First-principles data

| Formula | Symmetry | System | Method | Remark | Result |
|---|---|---|---|---|---|
| CsSe4TlY2(11-20) surface | P-6m2 | film 8.3 angstroms in thickness | r²SCAN | - | surface energy 0.5 J m-2 |
| hexagonal BN(0001) on monolayer SnS2 | - | - | r2SCAN+rVV10 | an idealized interface; this method failed its lab check | inverse areal capacitance of the interface with ions free to relax 7.7 m²/F; additional equivalent oxide thickness (EOT) including ionic relaxation 2.7 Å |
| C2CaN2Se2 | C2/c | uniaxial strain ε = +2.4% along [010] | PET-OMat-S (machine-learned potential) | - | lowest ω_opt(Γ) (< 0 if imaginary) -61.57 1/cm |
| Cl6InTl2V | P-1 | - | r2SCAN+U+rVV10 | - | electric field gradient Vzz at Tl 1.11 ×10²¹ V/m²; asymmetry parameter of the electric field gradient at Tl 0.69; electric field gradient Vzz at In 3.24 ×10²¹ V/m²; asymmetry parameter of the electric field gradient at In 0.05; absolute value of the nuclear quadrupole coupling constant of indium 60.5 MHz; highest zero-field quadrupole resonance frequency of the In nuclei 10.1 MHz |
| Co4MnNi8(100) surface | C2/m | film 3.9 angstroms in thickness | r²SCAN | - | magnetic moment per atom 1.4 μ_B/atom |
| BaNa2O7V2 | R32 | - | r²SCAN | - | conduction-band effective mass parallel to the ab plane 20 mₑ; electron effective mass along [001] 3.7 mₑ |
| FeO3Sc | Pnma | - | r2SCAN+U | - | E_hull 49 meV atom⁻¹; ρ_calc 4.79 g cm⁻³ |
| CsPS4Sn | Pnma | - | r2SCAN+rVV10 | - | calculated bandgap energy 2.1 eV |